Crystal  Symmetry  Case  Theory  Remark  Result  experimental value
AgCuRh2O4  P-6m2  temperature: 300  Boltzmann equation in r2SCAN+U  -  average lattice thermal conductivity at 300 K (r2SCAN+U) 55.4 W/(m·K); lattice thermal conductivity along the least conductive direction at 300 K (BTE, r2SCAN+U) 36.57 W/(m·K); ratio of κph along the most conductive direction to that along the least conductive (300 K, Boltzmann equation, r²SCAN+U) 1.77; mean relative phonon linewidth at 300 K (BTE, r2SCAN+U) 0.59 %; wave-like tunneling fraction of the lattice thermal conductivity at 300 K from the Boltzmann transport equation with r2SCAN+U 0.14 %  -
spinel CoFe2O4  -  temperature: 300  Boltzmann equation in r2SCAN+U  without scattering by spins  average lattice thermal conductivity at 300 K (r2SCAN+U) 22.31 W/(m·K); lattice thermal conductivity along the least conductive direction at 300 K (BTE, r2SCAN+U) 22.31 W/(m·K); ratio of κph along the most conductive direction to that along the least conductive (300 K, Boltzmann equation, r²SCAN+U) 1.00  thermal conductivity = 6.28 W/(m K) (inverse spinel, 298 K, approximate value)